First-principles data

monoclinic Na3Mg2RuO6 [C2/m] by r2SCAN => mean Bader charge (Na) 0.86 e, mean Bader charge (Mg) 1.75 e, mean Bader charge (Ru) 2.07 e, mean Bader charge (O) -1.36 e
monoclinic Ti3CoPt [P21/m] by r2SCAN => mean Bader charge (Ti) 1.22 e, mean Bader charge (Co) -1.21 e, mean Bader charge (Pt) -2.44 e
monoclinic Pd5S2 [C2/c] by r2SCAN => mean Bader charge (Pd) 0.16 e, mean Bader charge (S) -0.41 e
Cu2AuAl2 [C2/m] by r2SCAN => mean Bader charge (Cu) -0.59 e, mean Bader charge (Au) -2.02 e, mean Bader charge (Al) 1.60 e
cubic Fr2OsBr6 [Fm-3m] by r²SCAN+rVV10 => mean Bader charge (Fr) 0.86 e, mean Bader charge (Os) 1.15 e, mean Bader charge (Br) -0.48 e
tetragonal MoPt12Zn3 [P4/mmm] by r2SCAN => mean Bader charge (Mo) 1.31 e, mean Bader charge (Pt) -0.31 e, mean Bader charge (Zn) 0.79 e
monoclinic Ba8GaN2 [C2/m] by r²SCAN+rVV10 => mean Bader charge (Ba) 0.70 e, mean Bader charge (Ga) -1.89 e, mean Bader charge (N) -1.86 e
tetragonal Zr4ZnGa [I422] by r2SCAN => mean Bader charge (Zr) 0.69 e, mean Bader charge (Zn) -1.22 e, mean Bader charge (Ga) -1.42 e
tetragonal Pd6GeBi [P4/mmm] by r2SCAN => mean Bader charge (Pd) -0.19 e, mean Bader charge (Ge) 0.48 e, mean Bader charge (Bi) 0.67 e
YbCr2Si2 [I4/mmm] by r2SCAN => mean Bader charge (Yb) 1.46 e, mean Bader charge (Cr) 0.46 e, mean Bader charge (Si) -1.19 e
tetragonal Nb2Pd9Zn [P4/mmm] by r2SCAN => mean Bader charge (Nb) 1.52 e, mean Bader charge (Pd) -0.39 e, mean Bader charge (Zn) 0.51 e
tetragonal Mg5Rh3 [I4/mmm] by r2SCAN => mean Bader charge (Mg) 1.52 e, mean Bader charge (Rh) -2.53 e